We ran GGA-PBEsol on a (001) slab of cubic rubidium fluoride (Fm-3m) (10.9 Å thick layer) (remark: doubtful: it includes the strain energy of another functional's geometry) and found that its specific surface energy is 0.2 J m-2.